Within PBEsol, Pt₂RhSn (space group P4/mmm, tetragonal) (under uniaxial strain of -2.4% in the [110] direction) is found to have a min. optical phonon freq. at Γ (imag. as negative) of 100.5 1/cm.

Within PET-MAD-S 1.6 (machine-learned potential), NNbS (space group Immm, orthorhombic) is found to have a min. optical phonon freq. at Γ (imag. as negative) of 122.6 1/cm.

Within rVV10, Si₄Ta₃Te₄Zr (space group I4mm, tetragonal) (+2.4% biaxial strain parallel to (001), zero out-of-plane strain) is found to have a min. optical phonon freq. at Γ (imag. as negative) of 64.03 1/cm.

Sc8Zr2ZnHg (space group I4/mmm) (+2% uniaxial strain along [110]) was studied in r2SCAN, where its min. optical phonon freq. at Γ (imag. as negative) equals 58.62 1/cm.